Calculated properties

Task: estimate the r2SCAN result for wolframite-type GaNbO4.
Answer: directionally averaged high-frequency permittivity 5.00, mean static relative permittivity ε_s 24.1, average polar optical phonon (POP) energy 83 meV and ⟨ħω_ph⟩ 48 meV

Q: What does r2SCAN give for orthorhombic LaInOSe2 (space group Aem2, orthorhombic)?
A: The directionally averaged high-frequency permittivity is 7.31.